Computed values

BeGeN2 (No. 33); r²SCAN+rVV10; unit cell volume: 146.2 Å³; number of formula units Z: 4
strontium yttrium oxide (No. 227); DFT (r2SCAN); unit-cell volume: 935.2 Å³; number of formula units Z: 8
Ag2BaSnS4 (No. 23); DFT (PBE); volume of the conventional unit cell (16 atoms): 418.2 Å³; volume per atom: 26.14 Å³
fluorite-type cobalt disilicide; DFT (r2SCAN); cell volume V: 150.1 Å³; number of formula units Z: 4
Na3AsSe3 (P213); DFT (PBE); unit-cell volume (Z = 4): 728.2 Å³
Cs2ScBr5 (No. 107); r²SCAN+rVV10; unit cell volume (Z = 2): 633.3 Å³
Pt4S3Se2Te3 (No. 156); optB88-vdW; unit cell volume: 276.3 Å³; number of formula units Z: 1
Ge3Sn2SiN8 (No. 5); DFT (PBE); unit cell volume: 348.6 Å³; number of formula units Z: 2; volume per atom: 12.45 Å³
SrMn2Al9 (No. 191); DFT (r2SCAN); cell volume V (Z = 1): 220.0 Å³; volume per atom: 18.33 Å³
In2SbAlAs4 (R3m); DFT (r2SCAN); unit-cell volume (hexagonal axes): 672.8 Å³; number of formula units Z: 3; volume per atom: 28.03 Å³
ZrCu2Be3 (No. 191); DFT (r2SCAN); unit cell volume: 70.08 Å³; number of formula units Z: 1; volume per atom: 11.68 Å³
ScTiIr (No. 189); PET-MAD-S 1.6 (machine-learned potential); cell volume V: 162.1 Å³; number of atoms in the cell: 9
YCr2Ga2C (No. 123); rMS-RPBEl; cell volume: 89.08 Å³; number of formula units Z: 1
In2Tl2Al3Bi7 (R3m); DFT (r2SCAN); unit-cell volume (hexagonal axes, 42 atoms): 1532 Å³; volume per atom: 36.47 Å³
Sr3Ge4Se (No. 140); DFT (r2SCAN); volume of the unit cell: 875.5 Å³; number of formula units Z: 4
LaYC4 (No. 129); PET-OMAD-S (machine-learned potential); unit cell volume (12 atoms): 181.1 Å³; volume per atom: 15.09 Å³